First-principles data

1. Mg$_{5}$Rh$_{6}$Te (space group Cmmm, orthorhombic): r2SCAN field gradient Vzz (Te) -3.45 ×10²¹ V/m², field gradient's asymmetry (Te) 0.04
2. SrCdCo$_{2}$F$_{8}$ (space group Cmmm, orthorhombic): r2SCAN+U field gradient Vzz (Co) -8.78 ×10²¹ V/m², field gradient's asymmetry (Co) 0.56, quadrupole coupling size (Co) 89.2 MHz, highest NQR line (Co) 18.5 MHz